layered LiRhO2 (R-3m) was studied in DFT-LDA, where its cell volume V (hexagonal axes) equals 108.1 Å³ and its number of formula units Z equals 3. Within MACE-MPA-0 (machine-learned potential), Mg4CdHgAs4 (Pm) is found to have a cell volume V of 224.2 Å³ and a number of formula units Z of 1.